At the a learned potential, on slabs that it relaxed and DFT didn't level, CaAl2Si2-type BaCd2As2 (space group P-3m1) (face: (0 0 1)) shows an area-weighted surface energy of the Wulff shape (MLIP-relaxed slabs, no DFT relaxation) of 0.53 J/m², a Wulff area fraction of the main facet family from slabs relaxed with a machine-learning potential but not with DFT of 89 %, a flatness of the equilibrium crystal shape from slabs relaxed with a machine-learning potential rather than DFT of 1, an equilibrium morphology elongation (slabs optimised with an ML potential, not with DFT) of 1.1, a Wulff shape sphericity (MLIP-relaxed slabs, no DFT relaxation) of 0.84 and an area fraction of {001} facets in the Wulff shape (MLIP-relaxed slabs, no DFT relaxation) of 11 %.

At the a learned potential, on slabs that it relaxed and DFT didn't level, Eu<sub>3</sub>O<sub>4</sub>Br (space group P4/mmm, #123) shows an area-weighted surface energy of the Wulff shape (MLIP-relaxed slabs, no DFT relaxation) of 0.62 J/m², a Wulff area fraction of the main facet family from slabs relaxed with a machine-learning potential but not with DFT of 49 %, a flatness of the equilibrium crystal shape from slabs relaxed with a machine-learning potential rather than DFT of 2.42, an equilibrium morphology elongation (slabs optimised with an ML potential, not with DFT) of 1 and a Wulff shape sphericity (MLIP-relaxed slabs, no DFT relaxation) of 0.81.